r²SCAN run on Y4PdAg3 (P4/mmm, No. 123) finished: bulk modulus K = 78 GPa